First-principles data

At the r2SCAN+SOC level, RbTlClF (P3m1) shows a VB spin splitting of 32 meV, a spin-orbit-induced spin splitting in the conduction band of 150 meV and a coefficient α of the linear-in-k spin splitting in the conduction band of 0.56 eV Å.
According to r2SCAN+rVV10 with HSE06 band edges, a substitutional zirconium impurity at the indium site (Zr$_\text{In}$) in wurtzite indium monoantimonide (P6$_{3}$mc) (optimal growth conditions for forming the defect) has a defect formation energy at the valence band maximum (q = +1) of 1.61 eV and a defect formation energy at the valence band maximum (q = 0) of 1.97 eV.
According to DFT-r2SCAN, Y2MnGe3 (Pmm2) has an incompressibility of 80 GPa.
According to DFT-r2SCAN, LaYW$_{2}$C$_{3}$ (Cm) has an elastic modulus c$_{46}$ of -10.1 GPa.